{"compound": "B4C(010)/SiSe2(100) stack", "method": "r2SCAN+rVV10", "shortest nearest-neighbor distance across the interface [Å]": 1.97}
{"compound": "NbGe2(10-11)/AlN(11-20) stack", "method": "r2SCAN+rVV10", "shortest nearest-neighbor distance across the interface [Å]": 1.95, "interface dipole Δ [eV]": 0.78}
{"compound": "Os(0001)/TaP(001) stack, fit 2", "method": "r2SCAN+rVV10", "shortest nearest-neighbor distance across the interface [Å]": 2.65, "Φ(Os) − Φ(TaP) [eV]": 0.952}
{"compound": "Ru5Si3(010)/Sr2NI(0001) stack", "method": "r2SCAN+rVV10", "shortest nearest-neighbor distance across the interface [Å]": 2.65, "interface dipole Δ [eV]": 0.48}
{"compound": "Cmcm CrB(010) on P2/c ScNbO4(110)", "method": "r2SCAN+rVV10", "shortest nearest-neighbor distance across the interface [Å]": 1.86, "interface dipole Δ [eV]": -0.42}
{"compound": "Fm-3m VN(100) on P63/mmc Al5C3N(0001)", "method": "r2SCAN+rVV10", "shortest nearest-neighbor distance across the interface [Å]": 2.01, "interface dipole Δ [eV]": 0.355}
{"compound": "tetragonal MoO2(100)/hexagonal ZnS(10-10) [4H polytype] stack", "method": "r2SCAN+rVV10", "shortest nearest-neighbor distance across the interface [Å]": 1.99, "interface dipole Δ [eV]": -0.29}
{"compound": "ZrN(100)/BaGeF6(10-10) stack", "method": "r2SCAN+rVV10", "shortest nearest-neighbor distance across the interface [Å]": 2.02, "interface dipole Δ [eV]": -1.67}
{"compound": "NiSb2(010)/triclinic HfZrO4(001) [baddeleyite (001)] stack", "method": "r2SCAN+rVV10", "shortest nearest-neighbor distance across the interface [Å]": 2.14, "interface dipole Δ [eV]": 0.26}
{"compound": "Fm-3m Ag(100) on Pnnm RuAs2(101)", "method": "r2SCAN+rVV10", "shortest nearest-neighbor distance across the interface [Å]": 2.55, "interface dipole Δ [eV]": -0.612}
{"compound": "P4/mmm MnIr(112) on P-4m2 HgCdTe2(112) [zincblende (110)]", "method": "r2SCAN+rVV10", "shortest nearest-neighbor distance across the interface [Å]": 2.65, "interface dipole Δ [eV]": 0.01}
{"compound": "Fm-3m Pb(100) on Pnma Sb2S3(100)", "method": "r2SCAN+rVV10", "shortest nearest-neighbor distance across the interface [Å]": 3.14, "interface dipole Δ [eV]": -0.38}
{"compound": "Al(110)/Ag3AsS3(11-20) stack", "method": "r2SCAN+rVV10", "shortest nearest-neighbor distance across the interface [Å]": 2.31, "interface dipole Δ [eV]": -0.586}
{"compound": "Fd-3m Si(111) on R-3c NaNO3(0001)", "method": "r2SCAN+rVV10", "shortest nearest-neighbor distance across the interface [Å]": 1.60}
{"compound": "CaAg(111)/Al4C3(0001) stack", "method": "r2SCAN+rVV10", "shortest nearest-neighbor distance across the interface [Å]": 2.51, "interface dipole Δ [eV]": 0.194}
{"compound": "TaN(11-20) [P-62m]/SrN6(001) stack", "method": "r2SCAN+rVV10", "shortest nearest-neighbor distance across the interface [Å]": 2.50}
{"compound": "PrHg(110)/SiGe(110) stack", "method": "r2SCAN+rVV10", "shortest nearest-neighbor distance across the interface [Å]": 2.96, "interface dipole Δ [eV]": -1.50}
{"compound": "P63/mmc Cd(0001) on Cmcm AgCuS(001)", "method": "r2SCAN+rVV10", "shortest nearest-neighbor distance across the interface [Å]": 2.74, "interface dipole Δ [eV]": -1.35}
{"compound": "PtSe2(0001)/Ag2GeS3(010) stack", "method": "r2SCAN+rVV10", "shortest nearest-neighbor distance across the interface [Å]": 2.60, "interface dipole Δ [eV]": -0.52}
{"compound": "P-6m2 MoC(10-10) on F-43m GaSb(100)", "method": "r2SCAN+rVV10", "shortest nearest-neighbor distance across the interface [Å]": 2.15}
{"compound": "TiSi2(010) [Fddd]/Li3TaO4(001) stack", "method": "r2SCAN+rVV10", "shortest nearest-neighbor distance across the interface [Å]": 1.91, "interface dipole Δ [eV]": 1.28}
{"compound": "Au(100)/Ge(111) stack, fit 4", "method": "r2SCAN+rVV10", "shortest nearest-neighbor distance across the interface [Å]": 2.48, "interface dipole Δ [eV]": 0.264}
{"compound": "BP(100)/Lu2SiO5(10-1) stack, fit 2", "method": "r2SCAN+rVV10", "shortest nearest-neighbor distance across the interface [Å]": 1.40}
{"compound": "Pt2Si(100)/Mg2Si(111) stack", "method": "r2SCAN+rVV10", "shortest nearest-neighbor distance across the interface [Å]": 2.44, "interface dipole Δ [eV]": 2.30}